DFT results

Task: estimate the RPBE result for ScZr4N4 (space group I4/m, No. 87).
Answer: ΔE_H (RPBE) -0.552 eV

Q: What does r2SCAN+rVV10 give for C3H11AlOSi (space group C2/c, No. 15)?
A: The calculated smallest valence-to-conduction band separation at the same k-point is 5.73 eV.

Task: estimate the r2SCAN result for a (1 0 1)-oriented surface of ZrV2Ga4 (space group I4/mmm, No. 139) (12.0-Å-thick slab).
Answer: E_vac − EF 4.67 eV

Task: estimate the r2SCAN+U result for Na2MnTiF8 (space group Cmmm, No. 65).
Answer: ΔE_hull 54 meV atom⁻¹ and calculated density 3.08 g cm⁻³

Q: What does r2SCAN give for Mn2TiGe (space group Fm-3m)?
A: The compression modulus is 95 GPa.

Task: estimate the r2SCAN+D3(BJ) result for C3H12AlN (space group R3m, No. 160).
Answer: calculated lowest direct bandgap 6.013 eV

Task: estimate the r2SCAN+rVV10 result for neutral V(Ba) in BaBi3 (space group Pm-3m, No. 221) (under barium-rich conditions).
Answer: formation energy before relaxation 3.81 eV

Task: estimate the r2SCAN+rVV10 result for InSbSe3 (space group Pnma, No. 62).
Answer: electron effective mass along the b axis 0.19 m_0, c-axis electron effective mass 0.59 m_0 and effective electron mass in the a direction 1.2 m_0

Q: What does r2SCAN give for Wadsley–Roth Nb9VO25?
A: The Vzz at the V nucleus is 4.03 ×10²¹ V/m², the vanadium electric field gradient (EFG) asymmetry parameter is 0.00, the magnitude of e²qQ/h at the V site is 5.06 MHz and the highest ν_NQR(V) is 1.09 MHz.

Task: estimate the r2SCAN result for CuGaCr4Se8 (space group F-43m) (remark: the magnetic order is undecided).
Answer: magnetic moment 0.86 μB/atom

Q: What does HSE12s give for VSn (space group I4/mmm)?
A: The calculated VBM–CBM gap is 0.00 eV.

Q: What does r2SCAN+rVV10 give for Hg2SiTe4 (space group I-42m, No. 121)?
A: The energy separation ΔE to the next valence band is 0.00 eV.